DFT results

Ca2GaO6Ta (space group P2_1/c, No. 14) (at T = 300 K) was studied in r²SCAN, where its κph ∥ a equals 5.7 W/m-K, its LTC along the b-axis equals 5.4 W/m-K and its lattice thermal conductivity along [001] equals 5.8 W/m-K. When Sm on GaAs is measured, the Schottky barrier for electrons is 0.75 eV (film, 1e+16 carriers per cm³, MOCVD-grown GaAs, metal deposited in UHV, I-V). Sm on GaAs(110) was studied in r²SCAN with HSE06 band edges (remark: this method failed a lab check: a barrier's change between two contacts on one III–V crystal; this method failed a lab check: a barrier's change between two nitrides or other such compounds on Si or Ge; 4f levels left out), where its n-SBH equals 0.66 eV and its p-SBH equals 0.57 eV. Within r²SCAN, Ca3Cu7Ga2 (space group R-3m, No. 166) is found to have a mean imaginary dielectric constant ε₂ due to interband transitions at wavelengths of 800 to 2500 nm of 55. Within r²SCAN, Cu2InS4Tl (space group I-4, No. 82) is found to have a formation energy per atom of -0.48 eV atom⁻¹. ScRh5In4 (space group P4/mmm) was studied in r²SCAN, where its electronic density of states at the Fermi level N(EF) equals 0.50 per eV per atom. Within r²SCAN, Ba3Ir4Sn16 (space group I4/mmm, No. 139) is found to have an electronic density of states at the Fermi level N(EF) of 0.51 per eV per atom. Within r²SCAN, Ca8PdZn2 (space group C2/m, No. 12) is found to have a formation energy per atom of -0.19 eV atom⁻¹. Pd9AuSn2 (space group P4/mmm) was studied in GGA-PBEsol, where its bulk elastic modulus equals 184 GPa. Within HSE06+SOC, holes in Na2O7S2 (space group P-1, No. 2) (remark: The holes are so heavy that they may hop rather than move in bands, which the calculation assumes) is found to have a thermoelectric power at 600 K and a carrier density of 1e+18 cm⁻³ of 776 uV/K, a thermoelectric power at 600 K and a carrier density of 1e+19 cm⁻³ of 577 uV/K, a thermoelectric power at 600 K and a carrier density of 1e+20 cm⁻³ of 379 uV/K and a thermoelectric power at 600 K and a carrier density of 1e+21 cm⁻³ of 179 uV/K. Within HSE, the tellurium-tellurium pair (Te_As–Te_As) in AlAs (remark: the host may rearrange around Te_As–Te_As(0)) is found to have an association energy (Te_As• + Te_As• + 2 e⁻ → (Te_As-Te_As)×, positive means attraction) of -0.01 eV. Within r²SCAN+rVV10, CsAgO(101) [I4/m] grown on BaCu2O2(100) [I4_1/amd] is found to have a work of separation of 0.68 J/m², a smallest cross-interface atomic separation of 1.88 Å and an interfacial dipole of -1.96 eV. Within r²SCAN, AcCe3La4N8 (space group R-3m, No. 166) is found to have an occupation n_2p per N atom of 3.9 and a centre of gravity of the occupied N 2p states with respect to the Fermi energy of -2.36 eV. Within r²SCAN+SOC, holes in CuHfKS3 (space group Cmcm, No. 63) (remark: The undoped crystal's own electrons and holes change the coefficient by 10 μV/K or more up to 10¹⁸ per cm³ at 900 K, and the second set's often at heavier doping and lower temperature too. Those values hang on the gap, and on giving electrons and holes the same relaxation time. r2SCAN usually makes a gap too narrow. HSE06 gives these bands a gap of 1.64 eV) is found to have a (S²σ/τ)_max at T = 300 K of 8.4 ×10¹⁰ W/(m K² s), a (S²σ/τ)_max at T = 600 K of 16 ×10¹⁰ W/(m K² s) and a (S²σ/τ)_max at T = 900 K of 23 ×10¹⁰ W/(m K² s). Within r²SCAN, Au8Ni4Sr (space group I4/mmm, No. 139) is found to have a N(EF) with SOC of 0.58 per eV per atom. In experiments on MgSe (phase not stated), the cohesive energy is 662 kJ/mol (heats of formation). In experiments on MgSe (rock salt, Fm-3m), the density is 4.21 g/cm³. MgSe (space group P4/nmm, No. 129) (NSP calculation) was studied in r²SCAN, where its calculated density equals 3.45 g/cm³ and its E_coh equals 3.44 eV atom⁻¹. Within r²SCAN, Ge4Lu6O17 (space group P2/c, No. 13) is found to have an occupation n_4p per Ge atom of 1.0, a centre of gravity of the occupied Ge 4p states with respect to the top of the valence band of -4.12 eV, an occupation n_2p per O atom of 5.0 and a centre of gravity of the occupied O 2p states with respect to the top of the valence band of -2.30 eV. Within r²SCAN, FeGa2Ru4Zn (space group P4/mmm, No. 123) is found to have a Zn-site Vzz of 0.09 ×10²¹ V/m², a Zn-site field-gradient asymmetry parameter of 0.10, an absolute value of eQV_zz/h at the zinc nucleus of 0.272 MHz and a highest ν_NQR(Zn) of 0.082 MHz. A barium-for-rubidium substitution in F6Na2RbTm (space group R3, No. 146) (defect formation energy minimized over growth conditions) was studied in r²SCAN with HSE06 band edges (remark: further charges may be stable), where its ΔHf (EF = E_VBM + Eg/2) equals -2.61 eV. Within r²SCAN, OsTe2 (space group Pa-3, No. 205) (remark: without LO-TO splitting) is found to have a highest Γ-point phonon frequency of 206 cm-1. BaGa2MgSi (space group Imm2, No. 44) was studied in r²SCAN, where its real part of the dielectric function at 633 nm equals 7.2 and its imaginary dielectric function ε2(633 nm) equals 22. Ca2SiO4(100) [Pnma] grown on NaErS2(0001) [R-3m] was studied in r²SCAN+rVV10, where its work of separation equals 1.22 J/m², its smallest cross-interface atomic separation equals 2.25 Å and its interfacial dipole equals 0.66 eV. Within PET-OMAD-S (machine-learned potential), Al4AsNP2 (space group Pm, No. 6) (at the lattice parameters of Ga4NP2As) is found to have a bulk elastic modulus of 88 GPa. the (100) BiLa2Pd2 surface (space group P4/mbm, No. 127) (terminated by La over Pd) was studied in r²SCAN+rVV10, where its WF equals 2.69 eV. Within r²SCAN, AlMg14Mn (space group P-6m2, No. 187) is found to have a net spin moment of 0.25 μB/atom.